With PET-OMAD-S (machine-learned potential), we obtain for Ta2CuAl5 (space group #123) a unit-cell volume of 122.7 Å³, a number of atoms in the cell of 8 and a volume per atom of 15.34 Å³. With HSE06, we obtain for Sr2IrRuFe2Si4 (space group #21) (remark: doubtful) a cell volume of 355.4 Å³ and a number of formula units Z of 2. Calculations on AlBNSb (space group P3m1) with LDA yield a conventional cell volume of 60.82 Å³ and a number of atoms in the cell of 4. With r2SCAN, we obtain for KAl2F7 (space group I4/mmm) a volume of the unit cell (20 atoms) of 211.0 Å³. Calculations on AlSbO4 (aluminium antimonate) (space group #14) with r2SCAN yield a volume of the unit cell of 123.2 Å³, a number of atoms in the cell of 12 and a volume per atom of 10.27 Å³. With PBEsol, we obtain for Sc3Rh4Cu (space group #166) a unit-cell volume (hexagonal axes, Z = 3) of 362.6 Å³. With MACE-MPA-0 (machine-learned potential), we obtain for RuWO5 (space group #38) a volume of the unit cell of 190.7 Å³, a number of formula units Z of 2 and a volume per atom of 13.62 Å³. With PET-MAD-S 1.6+D3(BJ) (machine-learned potential), we obtain for Rn (space group P63/mmc) a unit cell volume (2 atoms) of 132.8 Å³ and a volume per atom of 66.41 Å³. With r2SCAN, we obtain for Mg14AlSi (space group #38) a unit cell volume of 683.8 Å³, a number of formula units Z of 2 and a volume per atom of 21.37 Å³. With N12, we obtain for Ba2CaB2Se6 (space group #12) a unit cell volume (Z = 2) of 595.0 Å³. With r2SCAN, we obtain for Sr11Al4Sn3 (space group Fm-3m) a unit-cell volume (144 atoms) of 5269 Å³. Calculations on orthorhombic MgSiN2 (space group Pna21) with r2SCAN+rVV10 yield a cell volume V (16 atoms) of 168.5 Å³. Calculations on CaGdO(BO3) (space group #62) with r2SCAN yield a cell volume (Z = 4) of 370.2 Å³ and a volume per atom of 13.22 Å³. Calculations on Mg2Au4Se3S5 (space group #1) with PBEsol0 yield a unit cell volume of 276.4 Å³ and a number of atoms in the cell of 14. With GFN1-xTB (tight binding), we obtain for W2MoHfS8 (space group #156) (remark: doubtful: it relaxed to a cell whose proportions differ from the given one's by over 8%) a unit cell volume (Z = 1) of 218.4 Å³. Calculations on W6Mo (space group Fmmm) with PET-MAD-S 1.6 (machine-learned potential) yield a unit cell volume of 445.8 Å³ and a number of formula units Z of 4. With PBEsol, we obtain for bct elemental tin (space group #139) (remark: doubtful) a volume of the unit cell of 52.20 Å³ and a number of atoms in the cell of 2. With PBEsol, we obtain for ZrHgSe2 (space group #160) a unit cell volume (hexagonal axes, Z = 3) of 311.6 Å³. Calculations on Li4ZnN2 (space group R-3m) with r2SCAN yield a unit-cell volume (hexagonal axes) of 214.2 Å³, a number of formula units Z of 3 and a volume per atom of 10.20 Å³. With PBEsol, we obtain for ordered Ta0.5Nb0.5N (space group #156) a volume of the unit cell (4 atoms) of 51.33 Å³ and a volume per atom of 12.83 Å³. With HSE06, we obtain for PtCu (space group #99) a cell volume of 81.40 Å³, a number of atoms in the cell of 6 and a volume per atom of 13.57 Å³. With LDA, we obtain for B2Te5 (space group I4/m) a unit-cell volume (14 atoms) of 354.3 Å³. Calculations on pyrochlore lead pyrotantalate (space group #227) with PBE yield a cell volume V (Z = 8) of 1266 Å³. Calculations on B5N4As (space group #44) with GFN1-xTB (tight binding) yield a cell volume (20 atoms) of 145.1 Å³. With r2SCAN, we obtain for InAlGaN3 (space group #31) a volume of the conventional unit cell of 147.7 Å³, a number of atoms in the cell of 12 and a volume per atom of 12.31 Å³. Calculations on GeSi4C5 (space group I-4m2) with PET-OMat-S+D3(BJ) (machine-learned potential) yield a cell volume V of 211.4 Å³, a number of formula units Z of 2 and a volume per atom of 10.57 Å³. With SevenNet-0 (machine-learned potential), we obtain for KBiTi2O6 (space group #121) a cell volume of 241.6 Å³ and a number of formula units Z of 2. Calculations on Mg3NiSb (space group #164) with r2SCAN+rVV10 yield a volume of the unit cell of 211.1 Å³ and a number of atoms in the cell of 10. With PBEsol, we obtain for In5Ga3As5Sb3 (space group #160) a cell volume (hexagonal axes, 48 atoms) of 1368 Å³. With r2SCAN, we obtain for NaScO2 (space group #194) a conventional cell volume (8 atoms) of 92.24 Å³. Calculations on CaCu2Zn2 (space group #139) with r2SCAN yield a volume of the unit cell of 172.3 Å³ and a number of atoms in the cell of 10. Calculations on Na2LaInSe4 (space group P2/m) with PBEsol yield a volume of the unit cell of 206.9 Å³, a number of formula units Z of 1 and a volume per atom of 25.86 Å³.